When KHSe (space group R3m, rhombohedral) is calculated with mTASK, the computed electronic band gap is 5.74 eV. We ran PET-MAD-S 1.6 (machine-learned potential) on Mg4ZnSe5 (space group R3m, rhombohedral) and found that its lowest zone-center optical phonon frequency (negative if imaginary) is 33.54 cm^-1. When Bi2ScCrO6 (space group P21/c) is calculated with DFT-HSE06, the max abs(m) in Cr atomic spheres is 2.47 μ_B. When the 121Sb Mössbauer spectrum of Mg2VNi3Sb3 (space group Cc) is calculated with DFT-r2SCAN, the mean IS (vs. InSb) is 2.38 mm/s. When PdPtS2 (space group Pmmm) is calculated with DFT-r2SCAN, the average volume of palladium atoms by Bader partitioning is 18.8 Å^3, the average volume of platinum atoms by Bader partitioning is 20.5 Å^3 and the average volume of sulfur atoms by Bader partitioning is 17.9 Å^3. We ran DFT-r2SCAN on WNi6Sb (space group Pmm2, orthorhombic) and found that its R at λ = 450 nm is 61 %, its R at λ = 550 nm is 60 %, its R at λ = 633 nm is 60 % and its R at λ = 650 nm is 61 %. When Al in place of Si at the interface of SiO2 on Si(001), rough model (1.69×10¹⁴ per cm²) is calculated with DFT-HSE06 (remark: a nearly equal site gives another shift; an idealized interface; this method failed its lab check), the segregation energy from bulk Si is -0.93 eV. When R-3m KLaO2(0001) on R-3m RbNdS2(0001) is calculated with r2SCAN+rVV10 with HSE06 band edges (remark: 4f levels left out), the hole barrier from KLaO2 into RbNdS2 is 0.0568 eV and the electron barrier from RbNdS2 into KLaO2 is 2.11 eV. When Ag9GaS6 (space group P1, triclinic) is calculated with HSE06 with spin–orbit coupling, the ratio of electrical conductivity to relaxation time along the highest-conductivity axis at 600 K without doping is 0.0012 ×10¹⁸ per Ω m s, the ratio of electrical conductivity to relaxation time along the highest-conductivity axis at 900 K without doping is 0.040 ×10¹⁸ per Ω m s, the undoped conductivity-to-relaxation-time ratio in the second most conductive principal direction at 600 K is 0.0011 ×10¹⁸ per Ω m s, the undoped conductivity-to-relaxation-time ratio in the second most conductive principal direction at 900 K is 0.035 ×10¹⁸ per Ω m s, the undoped conductivity-to-relaxation-time ratio in the third most conductive principal direction at 600 K is 0.00094 ×10¹⁸ per Ω m s and the undoped conductivity-to-relaxation-time ratio in the third most conductive principal direction at 900 K is 0.031 ×10¹⁸ per Ω m s. When Cu6FeGeSe8 (space group F-43m, cubic) is calculated with DFT-r2SCAN, the average volume of copper atoms by Bader partitioning is 14.5 Å^3, the average volume of iron atoms by Bader partitioning is 13.3 Å^3, the average volume of germanium atoms by Bader partitioning is 16.4 Å^3 and the average volume of selenium atoms by Bader partitioning is 27.1 Å^3. When PdS2O6F2 (space group P-3) is calculated with r2SCAN+rVV10, the heat capacity per unit mass at constant volume and 298 K is 0.595 J g⁻¹ K⁻¹. When Ba2CaAlSn2 (space group Ibam, orthorhombic) is calculated with DFT-r2SCAN, the unscreened Drude ħω_p is 1.95 eV, the unscreened plasma energy (minimum over polarisation directions) is 1.22 eV, the energy of the lowest plasmon mode is 10.44 eV, the solar absorptance of an opaque sample is 55 %, the daylight transmission at 10 nm thickness is 24 % and the hyperbolic spectral bandwidth Δ(ħω) is 0.00 eV.